* LaYCu3 intermetallic in Cmcm: r²SCAN formation enthalpy -0.20 eV atom⁻¹
* Bi4Se3STe2 in Pm: SevenNet-l3i5+D3(BJ) (machine-learned potential) formation enthalpy -0.33 eV atom⁻¹
* AuZn in P213: r²SCAN formation enthalpy -0.23 eV atom⁻¹; vs experiment: AuZn (Pm-3m): formation enthalpy -46.1 kJ/mol (298 K)
* TiFe4Ir intermetallic in F-43m: MACE-MPA-0 (machine-learned potential) formation enthalpy -0.21 eV atom⁻¹